With r2SCAN, we obtain for a complex of a La-on-Zr substitution and a F-on-O substitution in ZrSiO4 [#141] (remark: F_O–La_Zr(-2) has rearranged away from the named sites; the host may rearrange around F_O–La_Zr(-2); the host may rearrange around F_O(-1)) a binding energy of the complex ((F_O-La_Zr)²⁻ from F_O⁻ + La_Zr⁻, positive if bound) of 0.04 eV. With r²SCAN with HSE06 band edges, we obtain for WRh3 on 3C-SiC(001) (remark: this method failed its lab check) an E_c − E_F at the interface of 0.70 eV and an E_F − E_v at the interface of 1.53 eV. Calculations on a Mg-site vacancy in MgCd2Te3 [#9] with r²SCAN+rVV10 with HSE06 band edges (remark: further charges may be stable) yield a 0–0 transition energy for electron capture starting from charge state -1 of 1.15 eV, a structural relaxation energy after a defect of charge -1 captures an electron of 0.29 eV, an average phonon energy for electron capture in charge state -1 of 16 meV, a lower bound on the HR factor for electron capture at charge -1 of 18.6, a classical barrier for electron capture by multiphonon emission at a center of charge -1 of 0.63 eV and a luminescence peak if a centre of charge -1 captures an electron radiatively of 0.86 eV. Calculations on K3BAsP [#9] with WC yield a directionally averaged hole effective mass (harmonic mean) of 1.078 m₀ and a mixing energy relative to K3BP2 and K3BAs2 in the C2/c structure of -0.228 meV atom⁻¹.